Calculations on CaRhH3 in Pm-3m with PBEsol yield an intrinsic resistivity at 300 K of 2 μΩ-cm.